First-principles data

Within PET-MAD-S 1.6+D3(BJ) (machine-learned potential), Li2CuSb (F-43m) is found to have a unit-cell volume (16 atoms) of 239.4 Å³ and a volume per atom of 14.96 Å³.

Dy3AsSe2 (Immm) was studied in r2SCAN+rVV10, where its unit-cell volume (Z = 2) equals 282.8 Å³.

Ir3Ag (Cmmm) was studied in MACE-MPA-0 (machine-learned potential), where its unit-cell volume equals 119.1 Å³ and its number of atoms in the cell equals 8.

RbScF2Cl2 (P4/mmm) was studied in PBEsol, where its unit-cell volume (Z = 1) equals 136.7 Å³.

Ta2NbRh (P4/mmm) was studied in PBEsol, where its unit-cell volume (4 atoms) equals 65.70 Å³.

Within PBEsol, Cu5Zn4Pb (P4/mmm) is found to have a unit-cell volume of 138.6 Å³ and a number of formula units Z of 1.

Within PET-OMat-S (machine-learned potential), TiMoN (I4_1md) is found to have a unit-cell volume (12 atoms) of 148.5 Å³ and a volume per atom of 12.37 Å³.

KH3Se2O6 (Pbcn) was studied in HSE06, where its unit-cell volume equals 689.3 Å³ and its number of formula units Z equals 4.